[PBEsol] FeAg2 [Pnma, no. 62]: magnetic moment per atom = 0.9 μ_B/atom
[PBEsol+SOC] FeNiCu2 [P4mm]: magnetic moment per atom = 0.7 μ_B/atom
[r2SCAN+rVV10] Ag5SbS4 [Cmc2_1, no. 36]: magnetic moment per atom = 0.0 μ_B/atom
[r2SCAN] Fe13Si2 [P-1, no. 2]: magnetic moment per atom = 2.2 μ_B/atom
[r2SCAN] Hf5NbN6 [C2/m, no. 12]: magnetic moment per atom = 0.0 μ_B/atom
[r2SCAN+rVV10] Ba9H2F16 [I4/mmm, no. 139]: magnetic moment per atom = 0.0 μ_B/atom
[PBEsol+SOC] Mn4AuAl5 [P4/mmm, no. 123]: magnetic moment per atom = 0.9 μ_B/atom
[r2SCAN+rVV10] Mn7Rh8Sb [Pm-3m, no. 221]: magnetic moment per atom = 1.9 μ_B/atom
[r2SCAN+D3] CeRhAs [Pnma, no. 62] (remark: in its own antiferromagnetic order): magnetic moment per atom = 0.0 μ_B/atom
[r2SCAN+rVV10] Ti2MoTe6 [C2/m, no. 12]: magnetic moment per atom = 0.0 μ_B/atom
[r2SCAN+rVV10] OsIBr3 [Cc]: magnetic moment per atom = 0.0 μ_B/atom
[r2SCAN+U] CaSc2VO6 [P1, no. 1]: magnetic moment per atom = 0.1 μ_B/atom
[r2SCAN+U] La3MnGa5O14 [P321, no. 150]: magnetic moment per atom = 0.0 μ_B/atom
[HSE06] GdCuO2 [R-3m, no. 166]: magnetic moment per atom = 0.0 μ_B/atom
[r2SCAN] VCoP [F-43m, no. 216]: magnetic moment per atom = 0.3 μ_B/atom
[r2SCAN+U+rVV10] manganese(II) bromide [P-3m1, no. 164] (remark: in its own antiferromagnetic order): magnetic moment per atom = 0.0 μ_B/atom
[r2SCAN] BaCu2CoSe4 [Ama2]: magnetic moment per atom = 0.2 μ_B/atom
[r2SCAN+rVV10] Bi3O4Cl [P2/c, no. 13]: magnetic moment per atom = 0.0 μ_B/atom
[r2SCAN] Ni5Pd7 [C2/m, no. 12]: magnetic moment per atom = 0.6 μ_B/atom
[r2SCAN] Co2PdRhSe6 [R3, no. 146]: magnetic moment per atom = 0.1 μ_B/atom
[AM05] cubic europium(II) fluoride: magnetic moment per atom = 2.3 μ_B/atom
[r2SCAN] Cu6Sn [P312, no. 149]: magnetic moment per atom = 0.0 μ_B/atom
[r2SCAN+rVV10] Mg2GaPN4 [Pc]: magnetic moment per atom = 0.0 μ_B/atom
[r2SCAN] TiSiSe [P4/nmm]: magnetic moment per atom = 0.0 μ_B/atom